Computed values

We ran r²SCAN on orthorhombic AgCuO4Pd (Imma, no. 74) and found that its heat of formation is -0.46 eV/atom.